Simulation summary

orthorhombic MnLi2O2 (#71) by HSE => calculated least direct gap 2.55 eV, density 3.42 g/cm³
rhombohedral BiTlS2 (#166), at 6 GPa by GGA-PBEsol (remark: without LO-TO splitting) => highest zone-center phonon frequency 253 cm-1
orthorhombic PtYSr (#62) by r²SCAN => mean ε2 of the transitions between bands from 800 to 2500 nm 25.4, mean absorption of a small sphere in water from 700 to 1350 nm 6.7 μm² per μm³, mean absorption of a small sphere in water from 400 to 700 nm 28.5 μm² per μm³
RbBiRh2O6 (R-3) by r²SCAN => volume 17.5 Å³/atom
tetragonal AlGa2InP4 (#121) by PET-OMAD-S (machine-learned potential) => shear modulus (Hill average) 38.28 GPa, Young's modulus (Hill average) 98.28 GPa, elastic constant C11 108.2 GPa, elastic constant C12 58.78 GPa, elastic constant C13 58.95 GPa, elastic constant C33 111.8 GPa
tetragonal ZnBa2O2Te (#123) by r²SCAN => density-of-states mass of the electrons 0.26 mₑ, electron mass in the lightest direction 0.18 mₑ, electron mass in the heaviest direction 0.32 mₑ, electrons' distance to the next band at their edge 2.41 eV, density-of-states mass of the holes 2.82 mₑ, hole mass in the lightest direction 0.50 mₑ
cubic SnPdLi2 (#216) by GGA-PBE => density 6.11 g/cm³, energy above competing phases -62 meV/atom, cohesive energy 3.11 eV/atom, states at Fermi level 0.35 per eV per atom
tetragonal BeCo2 (#140) by GGA-PBE => largest atomic moment 1.39 μB, magnetisation 1.06 T, size of the spin polarisation at Fermi level 59 %, lead of parallel spins over the best other order 72 meV per magnetic atom
tetragonal Ni2ScP2 (#139) by r²SCAN => bulk modulus 170 GPa
cubic Na16O7 (#225) by r²SCAN => formation energy -1.19 eV/atom
ZrRuNb2N4 (P-6m2) by LDA => density of states within about 0.2 eV of the Fermi level 0.471 states/eV per atom
trigonal ordered InSe0.5S0.5 (#164), freestanding sheet, N = 4 layers by PBE+D3(BJ) => cleavage energy 0.31 J/m2
hexagonal RhMo3 (#187) by PET-OMat-S (machine-learned potential) => lowest optical phonon at the zone centre (negative if imaginary) -67.10 cm⁻¹
hexagonal Ga3Ir2Sc3 (#187) by GGA-PBE => density 8.37 g/cm³, energy above competing phases -5 meV/atom, cohesive energy 5.16 eV/atom, states at Fermi level 0.24 per eV per atom
rhombohedral CsIO3 (#160) by r²SCAN => static dielectric constant 6.4
monoclinic CoFeAs2 (#11) by r²SCAN => density 8.15 g/cm³, energy above competing phases 100 meV/atom, cohesive energy 3.92 eV/atom, states at Fermi level 0.40 per eV per atom
orthorhombic Mn2LiO4 (#74) by r2SCAN+U => density 4.26 g/cm³; vs experiment: Mn2LiO4 (spinel, Fd-3m): density = 4.1 g/cm³
trigonal Mg2CaSb2 (#164) by LDA => mean electron effective mass 0.29 m_e
monoclinic MgGeO3 (#12) by r²SCAN => net magnetic moment 0.00 μB/atom
Mg2PtSb (Fm-3m) by r²SCAN => formation energy -0.41 eV/atom
CaBC7 (P-6m2) by GGA-PBEsol => formation energy -0.12 eV/atom
monoclinic perovskite MnBiO3 (#15) by r2SCAN+U fit to orders, mean field => mean-field Curie temperature by the fit to orders 405 K
tetragonal CdPdMoTi2 (#107) by r²SCAN => net magnetic moment 0.00 μB/atom
alpha-MnNaO2 by rSCAN => calculated band gap 1.95 eV